With r2SCAN+rVV10, we obtain for neutral Vac(O) (site 4 of 4) in Mg2CuAs2O8 (space group P-1) (26-atom host supercell) a net μ_spin per cell of 2 Bohr magnetons and a largest on-site spin moment of 0.690 Bohr magnetons. With DFT-HSE06, we obtain for Cl(S) (next to 2 Ba, 3 K and 1 Th) in K2BaThS4 (space group P2/m) (sublattice concentration 1/16) (remark: doubtful) a net μ_spin per cell of 0.000 Bohr magnetons and a largest on-site spin moment of 0.000 Bohr magnetons. Calculations on Ga substituting for Co in CdCo2F6 (space group P-31m) (1 in 6) with r2SCAN+rVV10 yield a net μ_spin per cell of 14.07 Bohr magnetons and a largest on-site spin moment of 2.615 Bohr magnetons. Calculations on C(N) (site 2 of 3) in wurtzite-derived Zn3MoN4 (sublattice concentration 1/16) with DFT-PBEsol yield a net μ_spin per cell of 0.988 Bohr magnetons and a largest on-site spin moment of 0.191 Bohr magnetons. With DFT-PBEsol, we obtain for neutral Vac(Be) in BeZnS2 (space group Pna21) (32-atom host supercell) (remark: doubtful: the moment doesn't fit the electron count, so bands are partly filled on this k-mesh) a net μ_spin per cell of 0.542 Bohr magnetons and a largest on-site spin moment of 0.073 Bohr magnetons. Calculations on neutral Vac(Mn) (site 1 of 2) in Rb2Mn3S4 (space group C2/m) (36-atom host supercell) with DFT-r2SCAN (remark: not the ground state) yield a net μ_spin per cell of 53 Bohr magnetons and a largest on-site spin moment of 4.345 Bohr magnetons. Calculations on Pb(Na) in CsRbNa2Se2 (space group P4mm) (sublattice concentration 1/8) with DFT-PBEsol yield a net μ_spin per cell of 1 Bohr magnetons and a largest on-site spin moment of 0.229 Bohr magnetons. Calculations on neutral Vac(Zn) (site 3 of 3) in Zn6S2Se3Te (space group P-4m2) (24-atom host supercell) with EV93 (remark: doubtful: the moment doesn't fit the electron count, so bands are partly filled on this k-mesh) yield a net μ_spin per cell of 0.724 Bohr magnetons and a largest on-site spin moment of 0.263 Bohr magnetons. Calculations on P substituting for Mg in MgAl2O4 (space group Cmcm) (16.7% P) with DFT-PBEsol yield a net μ_spin per cell of 1 Bohr magnetons and a largest on-site spin moment of 0.266 Bohr magnetons. With DFT-PBEsol, we obtain for Cd substituting for Cu in Cu2SiS3 (space group Cmc21) (1 in 12) a net μ_spin per cell of 0.920 Bohr magnetons and a largest on-site spin moment of 0.158 Bohr magnetons. Calculations on Pd substituting for Li (3-fold site) in Li2O (space group Pnma) (6.25% Pd) with AM05 yield a net μ_spin per cell of 1 Bohr magnetons and a largest on-site spin moment of 0.591 Bohr magnetons. Calculations on Sb substituting for Se (site 2 of 2) in Zn6SSe2Te3 (space group Cm) (1 in 4) with DFT-PBEsol (remark: doubtful: it relaxed to a cell whose proportions differ from the given one's by over 8%) yield a net μ_spin per cell of 0.333 Bohr magnetons and a largest on-site spin moment of 0.076 Bohr magnetons.